At the r²SCAN level, Rh2Sb [Pnma] shows a bulk modulus of 182 GPa.
According to r²SCAN, ScMgB [P-3m1] has a bulk modulus of 77 GPa.
According to r²SCAN, Be13Hf [Fm-3c] has a bulk modulus of 129 GPa.
At the r²SCAN level, Y3CoIn [P-1] shows a bulk modulus of 54 GPa.
At the r²SCAN level, Cd2Rb3Cl2F5 [I4/mmm] shows a bulk modulus of 36 GPa.
According to r²SCAN, Ta4CoP [P4/mcc] has a bulk modulus of 236 GPa.
According to r²SCAN, Sc4CoGe8 [Pmm2] has a bulk modulus of 90 GPa.
According to r²SCAN, Y3Co4B4N3 [I4/mmm] has a bulk modulus of 215 GPa.
According to r²SCAN, Al2Pt3Y [P63/mmc] has a bulk modulus of 153 GPa.
According to PBEsol, TiWC2 [P-6] has a bulk modulus of 276 GPa.
At the r²SCAN level, Ca8Pt2Sb [C2/m] shows a bulk modulus of 34 GPa.
At the r²SCAN level, ordered Mg0.5Zn0.5Au [P4/mmm] shows a bulk modulus of 110 GPa.
According to PET-MAD-S 1.6 (machine-learned potential), Ag2Sc3Mg [P4/mmm] has a bulk modulus of 63 GPa.
At the r²SCAN level, AlNb3C [Cmcm] shows a bulk modulus of 198 GPa.
According to r²SCAN, PtSe [P42/mmc] has a bulk modulus of 118 GPa.
At the r²SCAN level, Al4Ga3ZnBa2 [P-4m2] shows a bulk modulus of 55 GPa.
At the r²SCAN level, GeO(SO4) [C2/c] shows a bulk modulus of 100 GPa.
At the PET-OMat-S (machine-learned potential) level, Al2NiIr2FeHf2 [P-4m2] shows a bulk modulus of 189 GPa.
At the PBEsol level, NaCu4Cd7 [P4/mbm] shows a bulk modulus of 75 GPa.
According to MACE-MPA-0 (machine-learned potential), CoMgLi2F6 [R3] has a bulk modulus of 64 GPa.
According to r²SCAN+rVV10, SnMgCu2Te4 [I-4] has a bulk modulus of 50 GPa.
According to r²SCAN+rVV10, Sb8S3 [R-3m] has a bulk modulus of 38 GPa.
At the r²SCAN level, Sn6Rh7Zr4 [Im-3m] shows a bulk modulus of 162 GPa.
At the r²SCAN+U level, barium manganese fluoride (BaMnF4) [Cmc21] shows a bulk modulus of 58 GPa.
According to r²SCAN, ordered Hf0.5Zr4.5In [P4/mmm] has a bulk modulus of 98 GPa.
At the r²SCAN level, Au3Rb2Sb4 [Fmmm] shows a bulk modulus of 12 GPa.
At the r²SCAN+U level, V9O22 [P21/m] shows a bulk modulus of 74 GPa.
At the r²SCAN level, GaRh4Fe3 [P42/mmc] shows a bulk modulus of 215 GPa.
According to r²SCAN+rVV10, Zn2CuRuBa4 [P-6m2] has a bulk modulus of 20 GPa.
At the r²SCAN+rVV10 level, NiSnBi [R-3m] shows a bulk modulus of 57 GPa.
At the r²SCAN level, Sn2Zn3Rh2 [P63/mmc] shows a bulk modulus of 125 GPa.
At the PBEsol level, Ti2ZnTe4 [C2/m] shows a bulk modulus of 57 GPa.